Simulation summary

When rhombohedral LuInS2 [R-3m] is calculated with DFT-r2SCAN, the density is 5.98 g/cm³, the energy above competing phases is 52 meV/atom and the cohesive energy is 4.74 eV/atom. We ran DFT-r2SCAN on cubic V2FeOs [Fm-3m] and found that its density is 11.15 g/cm³, its cohesive energy is 5.78 eV/atom and its states at Fermi level is 0.456 per eV per atom.